At the r2SCAN+rVV10 with HSE06 band edges level, hexagonal CuI (10-10) on a trigonal La2O2Se (0001) substrate shows a barrier height for holes going from the film to the substrate of 0.55 eV and a barrier height for electrons going from the substrate to the film of -0.11 eV.